{"compound": "Eu(OH)Cl", "space_group": "P63mc", "method": "r2SCAN+rVV10", "conventional cell volume [Å³]": 140.6, "number of formula units Z": 2}
{"compound": "VTi₂O₅", "space_group": "#9", "method": "HSE06", "conventional cell volume (Z = 4) [Å³]": 337.6}
{"compound": "Sn₃Cu₄Au", "space_group": "#25", "method": "PET-OMAD-S (machine-learned potential)", "conventional cell volume (8 atoms) [Å³]": 141.4, "volume per atom [Å³]": 17.68}
{"compound": "HfZrO4", "space_group": "I-4m2", "method": "r2SCAN", "conventional cell volume [Å³]": 170.2, "number of atoms in the cell": 12}
{"compound": "BaMn3Se4", "space_group": "Cmcm", "method": "r2SCAN", "conventional cell volume [Å³]": 773.8, "number of atoms in the cell": 32}
{"compound": "β-WSi₂", "method": "PBEsol", "conventional cell volume [Å³]": 119.9, "number of formula units Z": 3}
{"compound": "NiTa₂S₄", "space_group": "#164", "method": "r2SCAN+rVV10", "conventional cell volume [Å³]": 115.6, "number of formula units Z": 1}
{"compound": "NiFeZr₄Sb₂", "space_group": "#6", "method": "r2SCAN", "conventional cell volume [Å³]": 159.2, "number of atoms in the cell": 8}
{"compound": "elpasolite FeNaCs₂Cl₆", "method": "PBEsol", "conventional cell volume [Å³]": 1080, "number of formula units Z": 4}
{"compound": "rock-salt ScAs", "method": "LAK", "conventional cell volume (Z = 4) [Å³]": 169.3}
{"compound": "GaIn₂P₂As", "space_group": "#107", "method": "OFR2", "conventional cell volume (Z = 2) [Å³]": 240.4}
{"compound": "IrHfLiGe", "space_group": "#216", "method": "vdW-DF-cx", "conventional cell volume (16 atoms) [Å³]": 241.6}
{"compound": "ZnSi3P2", "space_group": "I-4m2", "method": "LAK", "conventional cell volume [Å³]": 238.0, "number of formula units Z": 2}
{"compound": "Na2O2", "space_group": "P-62m", "method": "rVV10", "conventional cell volume [Å³]": 149.5, "number of atoms in the cell": 12, "volume per atom [Å³]": 12.46}
{"compound": "La2PtPdAsP", "space_group": "Cm", "method": "r2SCAN", "conventional cell volume [Å³]": 523.9, "number of formula units Z": 4}
{"compound": "NiMnSb", "space_group": "#186", "method": "r2SCAN", "conventional cell volume [Å³]": 101.6, "number of formula units Z": 2}
{"compound": "IrSrRbH₆", "space_group": "#216", "method": "PBEsol", "conventional cell volume (36 atoms) [Å³]": 483.5}
{"compound": "NbTaS₄", "space_group": "#12", "method": "r2SCAN+D3(BJ)", "conventional cell volume [Å³]": 460.8, "number of formula units Z": 4}
{"compound": "SiB₆", "space_group": "#221", "method": "PBE+D3", "remark": "D3 may have made this false", "conventional cell volume [Å³]": 68.95, "number of formula units Z": 1}
{"compound": "In2Ga3As3Bi2", "space_group": "R3m", "method": "r2SCAN+SOC", "conventional cell volume (hexagonal axes) [Å³]": 862.1, "number of formula units Z": 3, "volume per atom [Å³]": 28.74}
{"compound": "Ta₂C", "space_group": "#162", "method": "MACE-MPA-0 (machine-learned potential)", "conventional cell volume [Å³]": 124.9, "number of formula units Z": 3}
{"compound": "Ta3W5", "space_group": "R32", "method": "r2SCAN", "conventional cell volume (hexagonal axes, Z = 3) [Å³]": 406.2}
{"compound": "Hf₂SnS₅Te", "space_group": "#156", "method": "r2SCAN+D3(BJ)", "conventional cell volume (9 atoms) [Å³]": 210.4}
{"compound": "W₂Se₃Te", "space_group": "#44", "method": "PBE+D3(BJ)", "conventional cell volume [Å³]": 504.4, "number of formula units Z": 4}